Computed values

At the r2SCAN+U level, monoclinic BaCeI$_{4}$ in #15 shows a distance to the convex hull of 0.0 meV per atom, a DOS(E$_{F}$) of 0.53 per eV per atom, a band-structure Sommerfeld coefficient γ$_{band}$ of 7.50 mJ/(mol K²), a volumetric mass density of 5.13 g/cm³ and a density of states at the Fermi level with spin-orbit coupling of 0.51 per eV per atom.